Calculated properties

NbW4 (C2/m), (310) surface; r2SCAN; vacuum work function: 4.49 eV
Al$_2$Co$_3$Hf (P$\bar{3}$m1), (10$\bar{1}$4) face; r2SCAN; vacuum work function: 4.50 eV
Sn$_5$Al$_4$Li$_9$ (P$\bar{3}$m1), (0001) face, outermost layer half a plane of Li, subsurface Li and Sn; r2SCAN; vacuum work function: 2.60 eV
3R-calcium digermanide, (11$\bar{2}$0) face, 3.9 Å thick film; PBEsol; vacuum work function: 3.16 eV